Computed values

Q: What does r2SCAN (on a learned potential's structures, which DFT didn't relax again where its forces were small, with any size correction from that potential's own relaxations) give for triclinic WO3 (space group P-1, no. 2)?
A: The lowest energy barrier for long-range migration of interstitial Cu is 0.63 eV.

Q: What does r2SCAN (on a learned potential's structures, which DFT didn't relax again where its forces were small, with any size correction from that potential's own relaxations) give for Ce3ThO8 (cerium thorium oxide) (space group Pm-3m, no. 221) (ion: Cu, by: interstitial, directions: 1)?
A: The lowest energy barrier for long-range migration of interstitial Cu is 2.56 eV.